Calculated properties

According to r²SCAN, PdFe$_2$Hf$_3$ (P4/mmm) has an interband ε$_2$ averaged over 800–2500 nm of 24.
At the r2SCAN with spin–orbit coupling level, AuTlH$_2$Cl$_8$ (P$\bar{1}$) shows a r²SCAN bandgap including SOC of 1.87 eV.
According to r2SCAN with HSE06 band edges, a native F interstitial in ZnSnF$_6$ (zinc hexafluorostannate) (R$\bar{3}$) has a number of unpaired electrons (q = 0) of 1 and a number of unpaired electrons (q = -1) of 0.00.
According to r2SCAN+rVV10, SrCuSbSe3 (P21/m) has an average Bader volume per Sr atom of 19.4 Å³, an average Bader volume per Cu atom of 13.8 Å³, an average Bader volume per Sb atom of 21.2 Å³ and an average Bader volume per Se atom of 32.3 Å³.
At the r²SCAN level, InPd$_6$W (P4/mmm) shows a saturation magnetization of 0.069 T and a spin polarisation at the Fermi level of 42 %.
At the r²SCAN level, Al$_2$Hf$_3$N (P4$_1$32) shows a saturation magnetization of 0.054 T and a spin polarisation at the Fermi level of -42 %.
According to r2SCAN+U, the (001) surface of Cs2KTiF6 (Immm) (ending in KTiF4 over F, from the bulk band edges) has a surface ionization energy of 3.17 eV.
According to r2SCAN+U and HSE06, A-site-ordered perovskite Cr$_4$Mn$_3$LaO$_{12}$ has a static relative permittivity of 14.7.
According to r²SCAN, TiMg$_3$SrN$_4$ (Cm) (at 600 K) has a 100 × F$_{cubic}$/F$_{harmonic}$ at classical thermal displacements of 21, a percent of heat-carrying phonon scattering due to four-phonon processes of 12 and a coherence contribution to lattice thermal conductivity in percent of 10.
At the r2SCAN with spin–orbit coupling level, Ag$_2$GeS$_3$ (Cc) (remark: The undoped crystal's own electrons and holes change the coefficient by 10 μV/K or more up to 10¹⁹ per cm³ at 900 K, and the second set's often at heavier doping and lower temperature too. Those values, of which some even have their sign reversed, hang on the gap, and on giving electrons and holes the same relaxation time. r2SCAN usually makes a gap too narrow. HSE06 gives these bands a gap of 1.54 eV) shows an undoped conductivity σ divided by scattering time τ at 600 K of 0.0017 ×10¹⁸ per Ω m s and an undoped conductivity σ divided by scattering time τ at 900 K of 0.050 ×10¹⁸ per Ω m s.
According to MACE-MPA-0 (machine-learned potential), Rb2BeO2 (I4/mmm) has a lowest Γ-point phonon frequency excluding acoustic modes (imaginary reported as negative) of 58.36 cm-1.
According to r2SCAN with spin–orbit coupling, electrons in TlLuTe2 (R-3m) (remark: The undoped crystal's own electrons and holes change the coefficient by 10 μV/K or more up to 10¹⁸ per cm³ at 600 K and up to 10¹⁹ at 900 K, and the second set's often at heavier doping and lower temperature too. Those values hang on the gap, and on giving electrons and holes the same relaxation time. r2SCAN usually makes a gap too narrow. HSE06 gives these bands a gap of 0.79 eV) has a Seebeck coefficient (1e+18 cm⁻³ doping, 600 K) of -642 μV K⁻¹, a Seebeck coefficient (1e+19 cm⁻³ doping, 600 K) of -480 μV K⁻¹, a Seebeck coefficient (1e+20 cm⁻³ doping, 600 K) of -284 μV K⁻¹ and a Seebeck coefficient (1e+21 cm⁻³ doping, 600 K) of -105 μV K⁻¹.
At the r2SCAN with HSE06 band edges level, Pr on Na's site in RbNa2BO3 (Pmmn) (remark: further charges may be stable) shows an emission bandwidth at 300 K for hole capture by a center of charge +1 of 0.65 eV.
According to r2SCAN+U+rVV10 shifted to the HSE06 gap, C4H8MnN2O6 (C2/c) has a static index of refraction (electronic only) of 1.59, a high-frequency relative permittivity of 2.53, a real part of the complex refractive index at 589 nm of 1.61, a Δn (long-wavelength limit) of 0.226, a birefringence at a wavelength of 589 nm of 0.240 and an Abbe coefficient of 47.
At the r²SCAN level, Sn$_4$Zn$_4$Ca$_3$ (Immm) shows a calcium 3d density of states at the Fermi energy per eV per calcium atom of 0.15, a zinc 3d density of states at the Fermi energy per eV per zinc atom of 0.005, a tin 5s density of states at the Fermi energy per eV per tin atom of 0.016 and a tin 5p density of states at the Fermi energy per eV per tin atom of 0.20.
At the PBEsol level, GaCrBr$_2$F (P4/mmm) (no spin) shows an average volume per atom of 19.5 A^3/atom.